Computed values

neodymium disulfide (NdS2) [P21/c, no. 14] by r2SCAN+rVV10 (remark: 4f moments left out) -> net magnetic moment 0.00 μB per formula unit
CsTcO(OH)F2 [Pnma, no. 62] by r2SCAN -> net magnetic moment 0.00 μB per formula unit
Ca2Ga3 [Cmcm, no. 63] by r2SCAN -> net magnetic moment 0.00 μB per formula unit
KSmMo2O8 [I-4, no. 82] by r2SCAN (remark: 4f moments left out) -> net magnetic moment 0.00 μB per formula unit
CsB3Se5 [P21, no. 4] by r2SCAN+rVV10 -> net magnetic moment 0.00 μB per formula unit
AcCrTeO6 [P312, no. 149] by r2SCAN+U -> net magnetic moment 0.00 μB per formula unit
Li3Ni4Al3O10 [Pm] by r2SCAN+U -> net magnetic moment 0.00 μB per formula unit
CuZr4S8 [F-43m, no. 216] by r2SCAN -> net magnetic moment 0.00 μB per formula unit
PbBe(CO3)2 [C2, no. 5] by HSE06 -> net magnetic moment 0.00 μB per formula unit
LaRu3Rh3As4 [P-6m2, no. 187] by LDA -> net magnetic moment 0.00 μB per formula unit
CuTaO3 [C2/m, no. 12] by HSE06 -> net magnetic moment 0.00 μB per formula unit
silver bismuth disulfide (AgBiS2) [R-3m, no. 166] by r2SCAN -> net magnetic moment 0.00 μB per formula unit